First-principles data

AuAs$_2$ [C2/c]; r2SCAN; DOS at E$_F$ with SOC 0.39 per eV per atom
Bi$_2$(SeO$_3$)$_2$(SeO$_4$) [C2/c], H at an interstitial site, in equilibrium with the host's decomposition products; r2SCAN with HSE06 band edges; formation energy at the VBM for charge state +1 -1.18 eV; formation energy at the VBM for charge state -1 3.57 eV
tantalum(IV) oxide [I4$_1$/a]; r2SCAN; root mean square atomic displacement (Ta, ∥ c, 298 K) 0.055 Å; root-mean-square displacement of tantalum perpendicular to the c axis at 298 K 0.056 Å; root mean square atomic displacement (O, ∥ c, 298 K) 0.080 Å; root-mean-square displacement of oxygen perpendicular to the c axis at 298 K 0.080 Å
ZrCo$_4$Pd [F-43m]; r2SCAN; CIELAB lightness 80; CIE 1976 a* coordinate 3; b* 2; CIELAB chroma 3
zinc-blende ZnSe, Se-site Cl complexed with Se-site Cl; r2SCAN; E$_{bind}$ for ($\mathrm{Cl_{Se}}$–$\mathrm{Cl_{Se}}$)$^{+2}$ from $\mathrm{Cl_{Se}}^{+1}$ + $\mathrm{Cl_{Se}}^{+1}$ (positive means attraction) -0.36 eV
BaAg$_5$ [P6/mmm]; r2SCAN; rms atomic displacement of barium per Cartesian direction at 298 K 0.128 Å; rms atomic displacement of silver per Cartesian direction at 298 K 0.117 Å
Zr$_2$TiN$_2$ [C2/m]; the RPA on the bulk modulus (on r2SCAN's orbitals); B$_0$ (RPA) 204 GPa
LiPt$_2$Bi$_4$ [R-3m]; optB86b-vdW; interlayer sliding barrier 13.29 meV/Å^2; energy barrier for interlayer sliding at the more resistant gap if two exist 13.29 meV/Å^2
Co$_3$NiPt$_4$ [I4/mmm]; r2SCAN; optical dielectric constant (real part, 633 nm) -8.0; ε$_2$ at 633 nm 32
Ca$_4$MgAu [F-43m]; r2SCAN; calculated electronic band gap 0.00 eV
Mo2GaC MAX phase [P63/mmc]; r2SCAN; density of electronic states g(E) within roughly 0.2 eV on either side of the Fermi level 0.532 states/eV per atom
CsZn4BO11P2 [P21/m, No. 11]; r2SCAN; frequency ω of the strongest infrared-active mode 1091 cm-1; infrared intensity I$_{IR}$ of the strongest IR-active phonon 1914 km/mol; total infrared absorption intensity 11336 km/mol; highest LO frequency of the IR-active modes 1326 cm-1